DFT results

r2SCAN+U predicts that Rb$_2$Os$_2$Mo$_6$O$_{27}$ in R$\bar{3}$ has a net magnetization of 0.0 Bohr magnetons per atom.